Compound & Space group & Case & Theory & Result \\
\hline
Hg2Zn3Se2Te3(11-20) slab & R3m & 4.3 Å film & DFT (PBEsol) & surface electron affinity (EA) 3.68 eV \\
CsCo3PtO8 & P63/mmc & - & r2SCAN meta-GGA & highest magnetic moment on any atom 0.87 μ_B; μ_0M_s 0.00 T; absolute DOS spin polarization at EF 99 %; energy advantage of parallel spin alignment over the best alternative arrangement -34 meV per magnetic atom \\
Fm-3m LiCl(100) on P2/c InNbO4(010) & - & - & r²SCAN+rVV10 with HSE06 band edges & barrier height for holes going from LiCl to InNbO4 0.0232 eV; barrier height for electrons going from InNbO4 to LiCl 3.05 eV \\
Ag2MgGeTe4 & I-42m & - & r2SCAN meta-GGA & atomic volume 32.0 Å³ per atom \\
Au6GaGe2 (gold gallium germanide) & C2/m & - & r2SCAN meta-GGA & imaginary part of the interband dielectric function at 0.5 eV 98; imaginary part of the interband dielectric function at 0.75 eV 68; imaginary part of the interband dielectric function at 1 eV 54; imaginary part of the interband dielectric function at 1.25 eV 40; imaginary part of the interband dielectric function at 1.5 eV 33; imaginary part of the interband dielectric function at 2 eV 17 \\
CaH2P2O7 & C2/c & oxygen self-interstitial (O_i), in the growth that favours it most & r²SCAN with HSE06 band edges & energy of formation for net charge +2 with the electron chemical potential at the VBM 0.89 eV; energy of formation for net charge +1 with the electron chemical potential at the VBM 1.34 eV; energy of formation for net charge 0 with the electron chemical potential at the VBM 3.54 eV; energy of formation for net charge -1 with the electron chemical potential at the VBM 6.42 eV; energy of formation for net charge -2 with the electron chemical potential at the VBM 9.50 eV \\
C5H4CoNO3P & P2_1/c & - & r²SCAN+rVV10 & average phonon frequency of the N atoms 740 1/cm; average phonon frequency of the H atoms 1674 1/cm; average phonon frequency of the Co atoms 212 1/cm; average phonon frequency of the C atoms 852 1/cm; average phonon frequency of the P atoms 614 1/cm; average phonon frequency of the O atoms 488 1/cm \\
CsRb2Cl3 (cesium rubidium chloride) & P-3m1 & - & TPSS & calculated direct gap Eg,dir 5.406 eV \\